Calculated properties

## MgPb5Se2Te4 [P3m1, no. 156]
PBEsol results
density: 6.380 g/cm³
mean distance to the nearest neighbour: 3.007 Å
lattice constant a: 5.283 Å
lattice constant c: 18.62 Å
mean distance from the Pb site to its 4 nearest neighbours: 3.047 Å

## SeTa2 [P4/nmm, no. 129]
vdW-DF3-opt2 results
density: 13.00 g/cm³
energy above competing phases: -10 meV/atom
states at Fermi level: 0.64 per eV per atom

## quaternary Heusler MnCoNiSn [F-43m]
r²SCAN results
density: 8.78 g/cm³
energy above competing phases: -15 meV/atom
cohesive energy: 4.16 eV/atom
states at Fermi level: 0.21 per eV per atom

## Pt3S6Se4Ta2 [P3m1, no. 156]
r²SCAN+D3(BJ) results
density: 7.929 g/cm³
mean distance to the nearest neighbour: 2.469 Å
lattice constant a: 3.533 Å
lattice constant c: 28.19 Å
mean distance from the Ta site to its 6 nearest neighbours: 2.550 Å

## amorphous Ta60Nb40 oxide
r²SCAN+rVV10 results
remark: a learned potential made the glass
density: 6.15 g/cm³

## KFeP2O7 [P21/c]
r²SCAN+U results
density: 3.05 g/cm³

## N5TaTi4 [I4/m, no. 87]
r²SCAN results
density: 7.55 g/cm³
energy above competing phases: 46 meV/atom
cohesive energy: 6.84 eV/atom
states at Fermi level: 0.40 per eV per atom

## Mg11Mo12O48 [P-1, no. 2]
r²SCAN+U results
density: 3.82 g/cm³
energy above competing phases: 60 meV/atom

## CoHf2Mn3 [R-3m, no. 166]
r²SCAN results
density: 10.47 g/cm³
energy above competing phases: 36 meV/atom
cohesive energy: 4.74 eV/atom
states at Fermi level: 0.40 per eV per atom

## CdCu2GeS3Se [Cm, no. 8]
r²SCAN results
density: 4.92 g/cm³
energy above competing phases: 14 meV/atom
cohesive energy: 3.51 eV/atom

## Mg3O4V [P2/c, no. 13]
r²SCAN+U results
density: 4.11 g/cm³
energy above competing phases: 4 meV/atom

## Ca7Sn3N2 [Cmmm]
r²SCAN results
density: 3.83 g/cm³
energy above competing phases: -39 meV/atom
cohesive energy: 3.78 eV/atom
states at Fermi level: 0.08 per eV per atom

## Mg2P3Sr2 [C2/m, no. 12]
r²SCAN results
density: 3.13 g/cm³
energy above competing phases: 31 meV/atom
cohesive energy: 3.61 eV/atom

## amorphous Hf91Te9 oxide
r²SCAN+rVV10 results
remark: a learned potential made the glass
density: 8.95 g/cm³

## silver aluminium telluride [R-3m, no. 166]
r²SCAN results
density: 5.405 g/cm³
mean distance to the nearest neighbour: 2.675 Å
lattice constant a: 4.095 Å
lattice constant c: 24.76 Å
mean distance from the Te site to its 4 nearest neighbours: 2.755 Å

## amorphous Y50Ti26Al24 oxide
r²SCAN+rVV10 results
remark: a learned potential made the glass
density: 4.505 g/cm³
Young's modulus: 119.928 GPa
mean coordination of the cations: 5.860
mean bond length: 2.120 Å
formation energy: -3.600 eV/atom